{"compound": "Ag1 B1 Ca1 Ni3", "space_group": "P6/mmm", "method": "r²SCAN", "unit-cell volume [Å³]": 162.6, "number of atoms in the cell": 12}
{"compound": "HfNi6Sn", "space_group": "P-6m2", "method": "rev-vdW-DF2", "volume of the unit cell [Å³]": 101.6, "number of atoms in the cell": 8}